{"formula": "Y3Ru2Al", "sg": "P4/mmm", "xc": "HSE12s+SOC", "unit-cell volume [Å³]": 125.0, "number of formula units Z": 1}
{"formula": "CsICl6", "sg": "R-3m", "xc": "PET-MAD-S 1.6+D3(BJ) (machine-learned potential)", "unit-cell volume (hexagonal axes) [Å³]": 756.2, "number of formula units Z": 3}